Compound  Space group  Functional  Result
GdFeO3-type ZrBaS3  -  r2SCAN+rVV10  mean vibrational wavenumber of the Ba sublattice 77 cm-1; mean vibrational wavenumber of the Zr sublattice 158 cm-1; mean vibrational wavenumber of the S sublattice 214 cm-1
MgZnSe2  Pmn21  r2SCAN+rVV10  mean vibrational wavenumber of the Mg sublattice 257 cm-1; mean vibrational wavenumber of the Zn sublattice 143 cm-1; mean vibrational wavenumber of the Se sublattice 147 cm-1
Zn4Ag3F12  Im-3  r2SCAN  average phonon frequency 212 cm-1; Debye temperature from the mean phonon frequency 407 K; widest phononic band gap 0 cm-1; zero-point energy correction 39.5 meV atom⁻¹; cv at 298 K 0.524 J/g·K
vacancy-ordered double perovskite Rb2TeCl6  -  r2SCAN+rVV10  mean vibrational wavenumber of the Rb sublattice 55 cm-1; mean vibrational wavenumber of the Te sublattice 145 cm-1; mean vibrational wavenumber of the Cl sublattice 138 cm-1
Bi2SnTe4  R-3m  r2SCAN+rVV10  mean vibrational wavenumber of the Bi sublattice 67 cm-1; mean vibrational wavenumber of the Sn sublattice 77 cm-1; mean vibrational wavenumber of the Te sublattice 90 cm-1
VGaO4  Cmcm  r2SCAN  mean vibrational wavenumber of the Ga sublattice 217 cm-1; mean vibrational wavenumber of the V sublattice 424 cm-1; mean vibrational wavenumber of the O sublattice 467 cm-1
Cu2ZnF8  P21/c  r2SCAN  mean vibrational wavenumber of the Cu sublattice 286 cm-1; mean vibrational wavenumber of the Zn sublattice 185 cm-1; mean vibrational wavenumber of the F sublattice 314 cm-1
defect chalcopyrite Ga2CdS4  I-4  r2SCAN  mean vibrational wavenumber of the Cd sublattice 99 cm-1; mean vibrational wavenumber of the Ga sublattice 183 cm-1; mean vibrational wavenumber of the S sublattice 261 cm-1
GaSr2GeN  P2_1/m  r2SCAN  mean vibrational wavenumber of the Sr sublattice 119 cm-1; mean vibrational wavenumber of the Ga sublattice 181 cm-1; mean vibrational wavenumber of the Ge sublattice 142 cm-1; mean vibrational wavenumber of the N sublattice 375 cm-1
WO5P  P2_12_12_1  r2SCAN+U  mean vibrational wavenumber of the W sublattice 195 cm-1; mean vibrational wavenumber of the P sublattice 659 cm-1; mean vibrational wavenumber of the O sublattice 506 cm-1
Ca2BaP2  P-3m1  r2SCAN+rVV10  mean vibrational wavenumber of the Ba sublattice 79 cm-1; mean vibrational wavenumber of the Ca sublattice 180 cm-1; mean vibrational wavenumber of the P sublattice 206 cm-1
KCdAu3(CN)6  P312  r2SCAN  mean vibrational wavenumber of the K sublattice 117 cm-1; mean vibrational wavenumber of the Cd sublattice 111 cm-1; mean vibrational wavenumber of the Au sublattice 76 cm-1; mean vibrational wavenumber of the C sublattice 696 cm-1; mean vibrational wavenumber of the N sublattice 540 cm-1
CuAgSe  Cmcm  r2SCAN  mean vibrational wavenumber of the Ag sublattice 71 cm-1; mean vibrational wavenumber of the Cu sublattice 116 cm-1; mean vibrational wavenumber of the Se sublattice 152 cm-1
ScAlCr2O6  R3  r2SCAN+U  mean vibrational wavenumber of the Sc sublattice 296 cm-1; mean vibrational wavenumber of the Al sublattice 398 cm-1; mean vibrational wavenumber of the Cr sublattice 322 cm-1; mean vibrational wavenumber of the O sublattice 487 cm-1
In2ZnTe2Se2  C2  r2SCAN+rVV10  mean vibrational wavenumber of the Zn sublattice 136 cm-1; mean vibrational wavenumber of the In sublattice 121 cm-1; mean vibrational wavenumber of the Te sublattice 108 cm-1; mean vibrational wavenumber of the Se sublattice 140 cm-1
iridarsenite (IrAs2)  P2_1/c  r2SCAN  mean vibrational wavenumber of the Ir sublattice 158 cm-1; mean vibrational wavenumber of the As sublattice 222 cm-1
Mn2BaAs2  I4/mmm  r2SCAN  mean vibrational wavenumber of the Ba sublattice 71 cm-1; mean vibrational wavenumber of the Mn sublattice 172 cm-1; mean vibrational wavenumber of the As sublattice 150 cm-1
Ba2S3  I4_1md  r2SCAN+rVV10  mean vibrational wavenumber of the Ba sublattice 87 cm-1; mean vibrational wavenumber of the S sublattice 200 cm-1
Al2SiTe  I-42d  r2SCAN+rVV10  mean vibrational wavenumber of the Al sublattice 264 cm-1; mean vibrational wavenumber of the Si sublattice 300 cm-1; mean vibrational wavenumber of the Te sublattice 108 cm-1
InTaO4  C2/m  r2SCAN  mean vibrational wavenumber of the In sublattice 181 cm-1; mean vibrational wavenumber of the Ta sublattice 189 cm-1; mean vibrational wavenumber of the O sublattice 447 cm-1
ilmenite-type NbLiO3  -  r2SCAN  mean vibrational wavenumber of the Li sublattice 260 cm-1; mean vibrational wavenumber of the Nb sublattice 255 cm-1; mean vibrational wavenumber of the O sublattice 443 cm-1
RbCsTeSe  P3m1  r2SCAN+rVV10  mean vibrational wavenumber of the Cs sublattice 54 cm-1; mean vibrational wavenumber of the Rb sublattice 73 cm-1; mean vibrational wavenumber of the Te sublattice 76 cm-1; mean vibrational wavenumber of the Se sublattice 100 cm-1
ScVP2O8  C2/m  r2SCAN+U  mean vibrational wavenumber of the Sc sublattice 260 cm-1; mean vibrational wavenumber of the V sublattice 292 cm-1; mean vibrational wavenumber of the P sublattice 641 cm-1; mean vibrational wavenumber of the O sublattice 524 cm-1
Nb2Co2GaSb  I-42d  r2SCAN  mean vibrational wavenumber of the Nb sublattice 195 cm-1; mean vibrational wavenumber of the Co sublattice 239 cm-1; mean vibrational wavenumber of the Ga sublattice 184 cm-1; mean vibrational wavenumber of the Sb sublattice 172 cm-1